DFT-r2SCAN run on CoRu3 in P63/mmc finished: bulk modulus = 289 GPa
DFT-r2SCAN run on Zn2SnS4 in I-4 finished: bulk modulus = 44 GPa
GFN1-xTB (tight binding) run on Sn2GeSi in P-4m2 finished: bulk modulus = 66 GPa
DFT-PBEsol run on PdSnS in Pca21 finished: bulk modulus = 113 GPa
DFT-r2SCAN run on Ti3SiC3 in P63mc finished: bulk modulus = 216 GPa
DFT-r2SCAN run on Sc2Ge3Te in Cmcm finished: bulk modulus = 71 GPa
MACE-MPA-0+D3(BJ) (machine-learned potential) run on Sc2InGaO6 in R-3 finished: bulk modulus = 139 GPa
DFT-r2SCAN run on Ta7Ru16Al9 in P4/mmm finished: bulk modulus = 255 GPa
r2SCAN+rVV10 run on La5SbTe5 in C2/m finished: bulk modulus = 47 GPa
r2SCAN+rVV10 run on La4PtSe3 in Cmmm finished: bulk modulus = 71 GPa
DFT-PBEsol run on Sc3Sb in Pm-3n finished: bulk modulus = 70 GPa
r2SCAN+rVV10 run on C6H5O4N3 in P21/c finished: bulk modulus = 17 GPa